| formula | space group | theory | result |
|---|---|---|---|
| Ba₃Al₂F₁₂ | P-4m2 | DFT (r2SCAN) | unit-cell volume (Z = 1) 265.7 Å³; volume per atom 15.63 Å³ |
| ZrRuH | P4/mmm | DFT (PBE) | unit-cell volume 37.74 Å³; number of atoms in the cell 3 |